First-principles data

| Formula | Symmetry | Functional | Heat of formation [eV/atom] |
|---|---|---|---|
| CaCu2Pt6Sr3 | R3m | PET-OMat-S (machine-learned potential) | -0.74 |